compound	space group	theory	result
orthorhombic Ca3Cu2Si3	#63	r²SCAN	C44 40.4 GPa; C55 50.6 GPa; C66 36.1 GPa
monoclinic KNdP4O12	#15	r²SCAN	C46 7.9 GPa
orthorhombic Ce2Si7	#65	r²SCAN	C44 94.5 GPa; C55 43.5 GPa; C66 98.5 GPa
triclinic Fe2NbV3(PO4)6	#1	r2SCAN+U	C45 -3.0 GPa; C46 1.1 GPa; C56 -1.3 GPa
Co2Mn3Cr(PO4)6	P1	r2SCAN+U	C24 -6.2 GPa; C25 -6.4 GPa; C26 19.4 GPa; C34 -9.5 GPa; C35 10.4 GPa; C36 4.5 GPa
monoclinic Y6GeSi2S3	#12	r²SCAN	C44 65.6 GPa; C55 41.7 GPa; C66 39.5 GPa; C15 9.6 GPa; C25 -3.4 GPa; C35 -11.0 GPa
orthorhombic NaCdAlF6	#62	r²SCAN	C11 102 GPa; C12 42.5 GPa; C13 52.1 GPa; C22 169 GPa; C23 38.0 GPa; C33 72.4 GPa
tetragonal Sc2ZrAuN	#123	r²SCAN	C11 263 GPa; C12 90.3 GPa; C13 72.2 GPa; C33 317 GPa; C44 86.0 GPa; C66 75.4 GPa
MoO2	Fm-3m	r2SCAN+U	C11 614 GPa; C12 126 GPa; C44 144 GPa
rhombohedral Y2SeF4	#166	r²SCAN	C11 204 GPa; C12 116 GPa; C13 52.0 GPa; C33 207 GPa; C44 46.8 GPa; C14 14.2 GPa
TaNb2AlB8	P6/mmm	r²SCAN	C11 588 GPa; C12 66.0 GPa; C13 158 GPa; C33 402 GPa; C44 123 GPa
tetragonal AuSn3P2	#139	r²SCAN	C11 128 GPa; C12 78.0 GPa; C13 37.6 GPa; C33 167 GPa; C44 20.4 GPa; C66 64.7 GPa
hexagonal LuPtSn	#189	r²SCAN	C11 214 GPa; C12 85.9 GPa; C13 94.5 GPa; C33 166 GPa; C44 71.9 GPa
tetragonal YTa2Ru2	#139	r²SCAN	C11 224 GPa; C12 152 GPa; C13 130 GPa; C33 222 GPa; C44 34.7 GPa; C66 76.7 GPa
trigonal ZnRu2O6	#150	r²SCAN	C11 369 GPa; C12 166 GPa; C13 174 GPa; C33 284 GPa; C44 155 GPa; C14 -0.2 GPa
orthorhombic Fe5RhPt4	#47	r²SCAN	C11 376 GPa; C12 177 GPa; C13 87.7 GPa; C22 318 GPa; C23 174 GPa; C33 378 GPa
triclinic C8H6CrO4	#2	r2SCAN+rVV10	C24 0.9 GPa; C25 0.6 GPa; C26 1.6 GPa; C34 -0.9 GPa; C35 1.3 GPa; C36 -0.3 GPa
monoclinic Ba8IrAu2	#12	r²SCAN	C46 0.4 GPa
monoclinic NiCoP2S6	#5	r2SCAN+rVV10	C44 8.4 GPa; C55 9.1 GPa; C66 51.5 GPa; C15 1.7 GPa; C25 -1.6 GPa; C35 0.2 GPa
RhTe2	Pa-3	r²SCAN	C11 197 GPa; C12 56.5 GPa; C44 46.9 GPa
monoclinic CoBr2·4H2O	#14	r2SCAN+U+rVV10	C46 -1.9 GPa
monoclinic BaLa2IrO6(O2)	#10	r²SCAN	C46 -9.6 GPa
monoclinic Gd4TiO4Se4	#12	r²SCAN	C44 43.2 GPa; C55 39.7 GPa; C66 35.4 GPa; C15 5.7 GPa; C25 -2.1 GPa; C35 13.9 GPa
monoclinic ThZr2F12	#12	r²SCAN	C11 190 GPa; C12 88.6 GPa; C13 56.0 GPa; C22 150 GPa; C23 72.1 GPa; C33 194 GPa
cubic ZrTiMoIr	#216	r²SCAN	C11 354 GPa; C12 124 GPa; C44 68.6 GPa
tetragonal K2MgB4N4H20	#88	r²SCAN	C16 -3.1 GPa
tetragonal TiTaC2	#123	r²SCAN	C11 602 GPa; C12 181 GPa; C13 128 GPa; C33 668 GPa; C44 207 GPa; C66 260 GPa
tetragonal Co2ZnSi	#123	r²SCAN	C11 346 GPa; C12 134 GPa; C13 149 GPa; C33 238 GPa; C44 139 GPa; C66 121 GPa
NaSr2IO6	P21/c	r²SCAN	C44 53.4 GPa; C55 50.1 GPa; C66 49.3 GPa; C15 -1.0 GPa; C25 7.5 GPa; C35 -7.7 GPa
tetragonal LaRh4Zn8	#139	r²SCAN	C11 236 GPa; C12 57.3 GPa; C13 84.2 GPa; C33 226 GPa; C44 56.3 GPa; C66 15.6 GPa
Bi6Ti3MoO18	P1	r²SCAN	C11 179 GPa; C12 9.7 GPa; C13 58.0 GPa; C22 146 GPa; C23 42.3 GPa; C33 106 GPa
Ca3YPt8	R3m	r²SCAN	C11 250 GPa; C12 111 GPa; C13 102 GPa; C33 260 GPa; C44 59.4 GPa; C14 -14.1 GPa